First-principles data

1. Al2 C1 Ge2 La2 in C2/m, No. 12: DFT (r2SCAN) absorption of a small sphere in water (400 to 700 nm) 9.4 μm²/μm³, absorption of a small sphere in water (700 to 1350 nm) 3.1 μm²/μm³
2. BaPdAuGa2 in P4/nmm: DFT (r2SCAN) absorption of a small sphere in water (400 to 700 nm) 27 μm²/μm³, absorption of a small sphere in water (700 to 1350 nm) 4.7 μm²/μm³
3. In4 Se1 in I4/m, No. 87: r²SCAN+rVV10 absorption of a small sphere in water (400 to 700 nm) 9.8 μm²/μm³, absorption of a small sphere in water (700 to 1350 nm) 3.4 μm²/μm³
4. As3 Co2 Pd4 in Amm2, No. 38: DFT (r2SCAN) absorption of a small sphere in water (400 to 700 nm) 15 μm²/μm³, absorption of a small sphere in water (700 to 1350 nm) 4.7 μm²/μm³
5. Ge3 W5 in I4/mcm, No. 140: DFT (r2SCAN) absorption of a small sphere in water (400 to 700 nm) 11 μm²/μm³, absorption of a small sphere in water (700 to 1350 nm) 3.9 μm²/μm³
6. Zr2Cu2P3 in C2/m: DFT (r2SCAN) absorption of a small sphere in water (400 to 700 nm) 12 μm²/μm³, absorption of a small sphere in water (700 to 1350 nm) 5.3 μm²/μm³
7. B1 Ta4 Te5 in C2/m, No. 12: DFT (r2SCAN) absorption of a small sphere in water (400 to 700 nm) 12 μm²/μm³, absorption of a small sphere in water (700 to 1350 nm) 6.1 μm²/μm³
8. La3Ni2In3 in C2/m: DFT (r2SCAN) absorption of a small sphere in water (400 to 700 nm) 17 μm²/μm³, absorption of a small sphere in water (700 to 1350 nm) 5.4 μm²/μm³
9. Ag3 Pd4 Sn1 in I4/mmm, No. 139: DFT (r2SCAN) absorption of a small sphere in water (400 to 700 nm) 23 μm²/μm³, absorption of a small sphere in water (700 to 1350 nm) 5.4 μm²/μm³
10. Mg2Ag5Ga5 in C2/m: DFT (r2SCAN) absorption of a small sphere in water (400 to 700 nm) 10 μm²/μm³, absorption of a small sphere in water (700 to 1350 nm) 2.0 μm²/μm³
11. Eu3 Ga5 in Cmcm, No. 63: DFT (r2SCAN) absorption of a small sphere in water (400 to 700 nm) 12 μm²/μm³, absorption of a small sphere in water (700 to 1350 nm) 5.1 μm²/μm³
12. Zr2Ru5B2Sb in P4/mbm: DFT (r2SCAN) absorption of a small sphere in water (400 to 700 nm) 7.5 μm²/μm³, absorption of a small sphere in water (700 to 1350 nm) 2.7 μm²/μm³
13. C2 Hf4 Pd1 in Cmcm, No. 63: DFT (r2SCAN) absorption of a small sphere in water (400 to 700 nm) 19 μm²/μm³, absorption of a small sphere in water (700 to 1350 nm) 5.9 μm²/μm³
14. C1 Mo2 Si2 Y2 in C2/m, No. 12: DFT (r2SCAN) absorption of a small sphere in water (400 to 700 nm) 14 μm²/μm³, absorption of a small sphere in water (700 to 1350 nm) 5.0 μm²/μm³
15. YAgGa in Imm2: DFT (r2SCAN) absorption of a small sphere in water (400 to 700 nm) 20 μm²/μm³, absorption of a small sphere in water (700 to 1350 nm) 4.9 μm²/μm³
16. CaNiCu2 in R-3m: DFT (r2SCAN) absorption of a small sphere in water (400 to 700 nm) 19 μm²/μm³, absorption of a small sphere in water (700 to 1350 nm) 6.4 μm²/μm³
17. La1 Zn2 in Imma, No. 74: DFT (r2SCAN) absorption of a small sphere in water (400 to 700 nm) 18 μm²/μm³, absorption of a small sphere in water (700 to 1350 nm) 5.0 μm²/μm³
18. C1 Sb6 Ti10 in P-31m, No. 162: DFT (r2SCAN) absorption of a small sphere in water (400 to 700 nm) 15 μm²/μm³, absorption of a small sphere in water (700 to 1350 nm) 5.5 μm²/μm³
19. Mg6 Pt2 Sn1 in Immm, No. 71: DFT (r2SCAN) absorption of a small sphere in water (400 to 700 nm) 18 μm²/μm³, absorption of a small sphere in water (700 to 1350 nm) 3.0 μm²/μm³
20. Al4 Ca1 La1 Ni2 in Amm2, No. 38: DFT (r2SCAN) absorption of a small sphere in water (400 to 700 nm) 17 μm²/μm³, absorption of a small sphere in water (700 to 1350 nm) 6.9 μm²/μm³
21. Cu4 Mg5 Ni1 in P4/mmm, No. 123: DFT (r2SCAN) absorption of a small sphere in water (400 to 700 nm) 15 μm²/μm³, absorption of a small sphere in water (700 to 1350 nm) 3.1 μm²/μm³
22. Y2Al2Sn in P4/mbm: DFT (r2SCAN) absorption of a small sphere in water (400 to 700 nm) 14 μm²/μm³, absorption of a small sphere in water (700 to 1350 nm) 4.6 μm²/μm³
23. Cu1 Pd2 Zn6 in P6/mmm, No. 191: DFT (r2SCAN) absorption of a small sphere in water (400 to 700 nm) 21 μm²/μm³, absorption of a small sphere in water (700 to 1350 nm) 3.8 μm²/μm³
24. Ni2 Sb1 Te2 in P63/mmc, No. 194: r²SCAN+rVV10 absorption of a small sphere in water (400 to 700 nm) 15 μm²/μm³, absorption of a small sphere in water (700 to 1350 nm) 5.0 μm²/μm³